DFT results

When Sr2Cu3O4Br2 (112) (I4/mmm) (top layer Sr, then CuO2Br2, from the bulk band edges) is calculated with HSE06, the CBM depth below vacuum is 2.3 eV.

We ran HSE06 on the (10-10) facet of potassium rhodium selenide (KRhSe2) (P-3m1) (slab thickness = 6.6 Å) and found that its CBM depth below vacuum is 3.9 eV.

We ran r2SCAN on Cr2P5O16 (100) (P2/c) (top layer a half-occupied layer of O, then a half-occupied layer of O and O, from the bulk band edges) and found that its CBM depth below vacuum is 7.9 eV.

When CuAu-ordered Ga0.5Al0.5N (112) (top layer GaAlN2, then GaAlN2, from the bulk band edges) is calculated with r2SCAN, the CBM depth below vacuum is 2.8 eV.